- gamma-MnO2 (C2/m): r2SCAN+U 3d orbital population per Mn atom (occupied states) 4.8, centroid of the occupied Mn 3d PDOS (E_VBM = 0) -4.35 eV, 2p orbital population per O atom (occupied states) 4.9, centroid of the occupied O 2p PDOS (E_VBM = 0) -3.41 eV